Calculated properties

formula & symmetry & method & result \\
\hline
α-Ga$_{2}$O$_{3}$ & R$\bar{3}$c & r2SCAN & cell volume V (hexagonal axes, 30 atoms) 291.5 Å³; volume per atom 9.715 Å³ \\
LiBaAs & P-6m2 & PET-OMAD-S (machine-learned potential) & cell volume 78.92 Å³; number of atoms in the cell 3 \\
Li1 Mg1 P1 & R$\bar{3}$m & LAK & volume of the unit cell (hexagonal axes) 324.5 Å³; number of formula units Z 6 \\
cinnabar HgTe & P3$_{1}$21 & r2SCAN & unit cell volume 196.6 Å³; number of atoms in the cell 6 \\
Al1 Ga1 Ni6 & P4/mmm & PBEsol & volume of the unit cell 87.52 Å³; number of formula units Z 1; volume per atom 10.94 Å³ \\
Mo7 Ta1 & P4/mmm & r2SCAN+D3(BJ)+SOC & unit cell volume 125.4 Å³; number of formula units Z 1 \\
Se10 Ta4 W1 & Cm & r2SCAN+D3(BJ) & cell volume V (30 atoms) 651.7 Å³ \\
Pd3PtAg4 & C222 & PET-MAD-S 1.6 (machine-learned potential) & cell volume V (16 atoms) 257.1 Å³; volume per atom 16.07 Å³ \\
Sb5 Sn3 & P$\bar{3}$m1 & r2SCAN & unit cell volume 500.6 Å³; number of atoms in the cell 16; volume per atom 31.29 Å³ \\
O1 Rb4 & I4/mmm & r2SCAN+rVV10 & cell volume 532.6 Å³; number of formula units Z 2; volume per atom 53.26 Å³ \\
B1 CdO & - & PBE & volume of the conventional unit cell (8 atoms) 109.4 Å³ \\
La1 N2 O1 Ta1 & Ima2 & PBEsol & unit cell volume 260.4 Å³; number of atoms in the cell 20 \\